At the Boltzmann equation in PET-MAD (on a structure that the potential relaxed and DFT didn't) level, HfSSe (space group P-3m1) (temperature: 300) shows a free path beyond which half of the heat is carried at 300 K by the Boltzmann equation in a learned potential of 72.4 nm.
At the Boltzmann equation in PET-MAD (on a structure that the potential relaxed and DFT didn't) level, nickel(IV) fluoride (space group I41md) (temperature: 300) shows a free path beyond which half of the heat is carried at 300 K by the Boltzmann equation in a learned potential of 33.5 nm.
According to Boltzmann equation in PET-MAD (on a structure that the potential relaxed and DFT didn't), rubidium metatitanate (space group Cmcm) (temperature: 300) has a free path beyond which half of the heat is carried at 300 K by the Boltzmann equation in a learned potential of 4.2 nm.
According to Boltzmann equation in PET-MAD (on a structure that the potential relaxed and DFT didn't), Cs3SbTe3 (space group R3m) (temperature: 300) has a free path beyond which half of the heat is carried at 300 K by the Boltzmann equation in a learned potential of 5.3 nm.
According to Boltzmann equation in PET-MAD (on a structure that the potential relaxed and DFT didn't), Ti3Ru2CuSb3 (space group Imm2) (temperature: 300) has a free path beyond which half of the heat is carried at 300 K by the Boltzmann equation in a learned potential of 59.2 nm.
According to Boltzmann equation in PET-MAD (on a structure that the potential relaxed and DFT didn't), MgPtB2O6 (space group R-3) (temperature: 300, grain: 20) has a free path beyond which half of the heat is carried at 300 K by the Boltzmann equation in a learned potential of 87.4 nm and a mean lattice thermal conductivity in grains of 20 nm at 300 K by the Boltzmann equation in a learned potential of 5.8 W/(m K).
According to Boltzmann equation in PET-MAD (on a structure that the potential relaxed and DFT didn't), As4Cd2SiSn (space group I-4) (temperature: 300, grain: 50) has a free path beyond which half of the heat is carried at 300 K by the Boltzmann equation in a learned potential of 206.1 nm and a mean lattice thermal conductivity in grains of 50 nm at 300 K by the Boltzmann equation in a learned potential of 2.1 W/(m K).
According to Boltzmann equation in PET-MAD (on a structure that the potential relaxed and DFT didn't), H-lanthanum orthoborate (temperature: 300) has a free path beyond which half of the heat is carried at 300 K by the Boltzmann equation in a learned potential of 6.3 nm.
According to Boltzmann equation in PET-OMAD (on a structure that the potential relaxed and DFT didn't), MgNaP (space group P4/nmm) (temperature: 300) has a free path beyond which half of the heat is carried at 300 K by the Boltzmann equation in a learned potential of 3.9 nm.
At the Boltzmann equation in PET-MAD (on a structure that the potential relaxed and DFT didn't) level, LuScS3 (space group Pmmn) (temperature: 300) shows a free path beyond which half of the heat is carried at 300 K by the Boltzmann equation in a learned potential of 36.9 nm.